First-principles data

Negative charge carriers (e⁻) in Ba4SbPO (I4mm) was studied in r2SCAN + spin-orbit coupling (remark: The undoped crystal's own electrons and holes change the coefficient by 10 μV/K or more up to 10¹⁸ per cm³ at 900 K, and the second set's often at heavier doping and lower temperature too. Those values hang on the gap, and on giving electrons and holes the same relaxation time. r2SCAN usually makes a gap too narrow. HSE06 gives these bands a gap of 1.07 eV), where its Seebeck coefficient at 300 K and a carrier concentration of 1e+18 cm⁻³ equals -353 uV/K, its Seebeck coefficient at 300 K and a carrier concentration of 1e+19 cm⁻³ equals -169 uV/K and its Seebeck coefficient at 300 K and a carrier concentration of 1e+20 cm⁻³ equals -51 uV/K.